Computed values

Crystal, Symmetry, Theory, Lasting local magnetic moment from dynamical mean-field theory for the frontier bands [Bohr magnetons]
Ge2Mo2O7, "C2/m, #12", "r²SCAN+DMFT on the frontier bands at 600 K, paramagnetic", 3